formula, symmetry, case, functional, lowest optical-branch frequency at the BZ center (negative for an imaginary mode) [cm⁻¹]
Hf4C3N, "Cmmm, no. 65", -, MACE-MPA-0 (machine-learned potential), 114.7
Heusler AlPd2Zr, -, +3% isotropic strain within the (001) plane, HSE, 31.63
tetradymite-type Bi2Te2Se, R-3m, +1.5% uniaxial strain along [1-100], rVV10, 36.35
Ga2ZnSTe2Se, "P1, no. 1", +0.8% isotropic strain within the (100) plane, GGA-PBEsol, 63.50
In3RuFe2, "P4/mmm, no. 123", -, GGA-PBEsol, 77.06
AlGa2AsSb2, "P3m1, no. 156", in the Ga2AlPSb2 lattice, GGA-PBEsol, 40.06
V2Hf2N3, "Imm2, no. 44", -, MACE-MPA-0 (machine-learned potential), 111.5
RuAsTe, "P21/c, no. 14", strained +3.6% in shear between [100] and [010], MACE-MPA-0 (machine-learned potential), 88.05
PbSi4C, Imm2, -, GGA-PBEsol, 61.59
NiAgCu2, P2/m, -, DFT-LDA, 74.29
Ga2Si2O7, "Fd-3m, no. 227", in the In2Si2O7 lattice, GGA-PBEsol, -146.5
ZrSiCSn, "P3m1, no. 156", -, MACE-MPA-0 (machine-learned potential), 35.27
Sr6SnPbNF, F-43m, -, PBEsol+D3(BJ), 19.45
Fe2C, "I4/mcm, no. 140", in the Fe2B lattice, GGA-PBEsol, -232.2
AuIn3As2Te2, P-4m2, -, PET-OMat-S (machine-learned potential), 23.57
Tl2SiSe3, "P-1, no. 2", "(001)-plane biaxial strain: -2.4%, cell clamped out of plane", HSE, 24.44